{"compound": "rhombohedral Pd₃Ga₂S₂", "space_group": "R3̄m", "method": "r2SCAN", "cell volume V (hexagonal axes, Z = 3) [Å³]": 358.5, "volume per atom [Å³]": 17.07}